DFT results

| Formula | Space group | Theory | Remark | Result |
|---|---|---|---|---|
| MgCr5Se8 | F-43m | DFT-r2SCAN | - | unit cell volume 1211 Å³; number of formula units Z 4 |
| Mo2TiS2Se4 | P-3m1 | r2SCAN+rVV10 | - | unit cell volume 179.7 Å³; number of atoms in the cell 9 |
| Ta2NiSe | P4/nmm | r2SCAN+rVV10 | - | unit cell volume 134.9 Å³; number of atoms in the cell 8 |
| Au | - | LAK | - | unit cell volume 77.15 Å³; number of atoms in the cell 4 |
| MgCrCo2B4 | Pmmm | HISS | - | unit cell volume 69.04 Å³; number of atoms in the cell 8; volume per atom 8.630 Å³ |
| Cs2Na2P2S6 | C2/m | r2SCAN+rVV10 | - | unit cell volume 717.4 Å³; number of formula units Z 2 |
| Hf2RuN | Immm | DFT-HSE06 | - | unit cell volume (Z = 2) 125.4 Å³; volume per atom 15.68 Å³ |
| PdTe2 | P-3m1 | optB86b-vdW | - | unit cell volume (Z = 1) 73.95 Å³; volume per atom 24.65 Å³ |
| Ta3Nb2WC6 | P-62m | DFT (LDA) | - | unit cell volume (12 atoms) 132.0 Å³ |
| Ga2AsSb | P4/nmm | PET-OMat-S (machine-learned potential) | - | unit cell volume 180.3 Å³; number of formula units Z 2 |
| Mg2HfTe4 | Cmmm | r2SCAN+rVV10 | - | unit cell volume 407.5 Å³; number of formula units Z 2; volume per atom 29.11 Å³ |
| MgRuPd2 | P4/mmm | rVV10 | - | unit cell volume 62.32 Å³; number of atoms in the cell 4 |
| BaSrAgB2S6 | Cm | r2SCAN+D3(BJ) | - | unit cell volume (Z = 2) 483.3 Å³ |
| Sc2OSe2 | C2/m | DFT-HSE06 | - | unit cell volume 405.8 Å³; number of atoms in the cell 20 |
| TiNbGe2 | Cmmm | DFT-PBE | - | unit cell volume (8 atoms) 133.2 Å³ |
| GaAl2As2Bi | I-4m2 | PET-MAD-S 1.6 (machine-learned potential) | - | unit cell volume (Z = 2) 309.0 Å³ |
| KEuO2 | P63/mmc | DFT-r2SCAN | - | unit cell volume 135.0 Å³; number of atoms in the cell 8; volume per atom 16.87 Å³ |
| YSc2In3S6 | C2/m | DFT-r2SCAN | - | unit cell volume 568.2 Å³; number of atoms in the cell 24 |
| Sc3YN2 | P63/mmc | DFT-r2SCAN | - | unit cell volume (12 atoms) 203.0 Å³ |
| SrTe2 | Pa-3 | DFT-PBE | - | unit cell volume 499.2 Å³; number of atoms in the cell 12 |
| InBP2 | R3m | PBE+D3 | - | unit cell volume (hexagonal axes, Z = 3) 219.5 Å³; volume per atom 18.29 Å³ |
| Lu5Pt3 | P63/mcm | DFT-r2SCAN | - | unit cell volume (Z = 2) 352.8 Å³ |
| DySBr | R-3m | DFT-PBE | - | unit cell volume (hexagonal axes, 18 atoms) 562.3 Å³ |
| Ag3BiSe4 | P-43m | BLYP | - | unit cell volume 250.6 Å³; number of atoms in the cell 8; volume per atom 31.33 Å³ |
| TeF6 | Pnma | r2SCAN+rVV10 | - | unit cell volume (28 atoms) 384.7 Å³ |
| chalcopyrite ZnGeAs2 | I-42d | DFT-r2SCAN | - | unit cell volume 360.5 Å³; number of atoms in the cell 16; volume per atom 22.53 Å³ |
| Ba2Ag2PbBi2Mg2Te6 | R-3m | r2SCAN+rVV10 | - | unit cell volume (hexagonal axes) 1531 Å³; number of atoms in the cell 45 |
| ScRhSe | F-43m | MACE-MPA-0 (machine-learned potential) | - | unit cell volume (Z = 4) 228.4 Å³ |
| MnFe2Ge | Fm-3m | SevenNet-0 (machine-learned potential) | not the ground state | unit cell volume 185.5 Å³; number of formula units Z 4 |
| KBH4 | P42/nmc | DFT-r2SCAN | - | unit cell volume 143.4 Å³; number of formula units Z 2 |
| WS7F48 | Im-3m | r2SCAN+rVV10 | - | unit cell volume 1581 Å³; number of formula units Z 2 |
| CuAl2-type Ta2Ni | - | PET-MAD-S 1.6 (machine-learned potential) | - | unit cell volume 184.0 Å³; number of atoms in the cell 12 |